Simulation summary

PBEsol+DMFT predicts that Mo3Rh (Pm-3n) has a largest long-lived d-shell local moment in the paramagnetic state of 0.147 Bohr magnetons, a highest instantaneous on-site magnetic moment of the d electrons of 1.783 Bohr magnetons and an effective mass enhancement of 1.169.
r2SCAN+U predicts that Co3(PO4)4 (P21/c) has a minimum phosphorus–oxygen bond distance d$_{min}$ of 1.50 Å and a minimum cobalt–oxygen bond distance d$_{min}$ of 1.82 Å.